Simulation summary

tetragonal Ba3Sn2 (No. 96) / MACE-MPA-0 (machine-learned potential) / unit-cell volume (20 atoms) 798.7 Å³
rhombohedral Pt2Sn5 (No. 166) / PET-OMAD-S (machine-learned potential) / unit-cell volume (hexagonal axes) 490.5 Å³ / number of formula units Z 3
monoclinic V2MoO8 (No. 11) / r²SCAN+U / unit-cell volume 292.8 Å³ / number of atoms in the cell 22
monoclinic Ga6NPAs4 (No. 6) / r²SCAN / unit-cell volume (12 atoms) 241.8 Å³
monoclinic C7H6AgF3N4O3S (No. 4) / r²SCAN+rVV10 / unit-cell volume (50 atoms) 546.5 Å³
hcp elemental tin (No. 194) / GFN1-xTB (tight binding) / unit-cell volume 40.11 Å³ / number of atoms in the cell 2
cubic lanthanum chromium oxide / GGA-PBEsol (remark: not the ground state) / unit-cell volume (Z = 1) 56.99 Å³
hexagonal AgZnSiO2(BO3) (No. 170) / r²SCAN / unit-cell volume (Z = 6) 920.7 Å³
triclinic NaAg2RhCl8 (No. 2) / r²SCAN+rVV10 / unit-cell volume 275.4 Å³ / number of formula units Z 1
orthorhombic Sc3PS2 (No. 71) / MS1 / unit-cell volume (Z = 2) 220.6 Å³
Mg6TcO8 (Fm-3m) / r²SCAN / unit-cell volume 607.8 Å³ / number of formula units Z 4 / volume per atom 10.13 Å³
TaSn3Se8 (P2/m) / r²SCAN+D3(BJ) / unit-cell volume 308.5 Å³ / number of formula units Z 1
Nb2CrAg (P4/mmm) / GGA-PBEsol / unit-cell volume (Z = 1) 63.86 Å³
OI-hafnium dioxide / GGA-PBEsol / unit-cell volume (Z = 8) 271.2 Å³ / volume per atom 11.30 Å³
tetragonal GaAlAs2 (No. 115) / PET-OMAD-S+D3(BJ) (machine-learned potential) / unit-cell volume (8 atoms) 177.1 Å³
Ta2MoPd (P4/mmm) / vdW-DF2 / unit-cell volume 71.51 Å³ / number of atoms in the cell 4
monoclinic Cr2TiO5 (No. 15) / r²SCAN / unit-cell volume 323.5 Å³ / number of formula units Z 4 / volume per atom 10.11 Å³
L12 SnNi3 (Pm-3m) / GGA-PBE / unit-cell volume (Z = 1) 52.09 Å³ / volume per atom 13.02 Å³
rhombohedral NaHF2 (sodium hydrogen fluoride) (No. 166) / r²SCAN+D4 / unit-cell volume (hexagonal axes) 136.9 Å³ / number of atoms in the cell 12
orthorhombic Y2ScIrGa3Ge2 (No. 38) / r²SCAN / unit-cell volume (Z = 2) 339.5 Å³
tetragonal Sr2HfNbO6 (No. 123) / GGA-PBEsol / unit-cell volume (Z = 1) 134.1 Å³
NaBCl4 (I-42m) / r²SCAN+rVV10 / unit-cell volume 267.6 Å³ / number of formula units Z 2
monoclinic HfSnS3O (No. 8) / SevenNet-l3i5 (machine-learned potential) / unit-cell volume (24 atoms) 512.4 Å³
rhombohedral Co3Pd2Ni2 (No. 160) / PET-OMat-S (machine-learned potential) / unit-cell volume (hexagonal axes, Z = 3) 258.4 Å³ / volume per atom 12.30 Å³